| Compound | Space group | Case | Method | Remark | Result |
|---|---|---|---|---|---|
| Ra3Mo2O6N2 | R-3m, rhombohedral | - | r²SCAN shifted to the HSE06 gap | - | refractive index at long wavelengths 2.05; electronic permittivity 4.21; refractive index at 589 nm 2.11; birefringence at long wavelengths 0.213; birefringence at 589 nm 0.244; Abbe number 28 |
| yttrium hafnium boride (YHf2B6) | P6/mmm, hexagonal | - | DFT (r2SCAN) | - | states at Fermi level with spin-orbit coupling 0.16 per eV per atom; cohesive energy with spin-orbit coupling 6.82 eV/atom |
| SexFe1−xO2 (x = 0.75) | P4_2/mbc, tetragonal | random alloy | r²SCAN+rVV10 | The cell didn't keep the structure that is given, since its atoms moved up to 1.6 Å from their sites, the atoms of one kind of site moved 0.96 Å together and it was strained by 8%, so its values are those of a distorted form | mean sizes of spin moments in atomic spheres (Fe) 2.83 μB |
| thallium scandium plutonium sulfide (Tl2ScPuS4) | P2/m, monoclinic | - | r²SCAN+rVV10 | - | field gradient Vzz (Sc) 0.85 ×10²¹ V/m²; field gradient's asymmetry (Sc) 0.64; quadrupole coupling size (Sc) 4.53 MHz; highest NQR line (Sc) 0.928 MHz |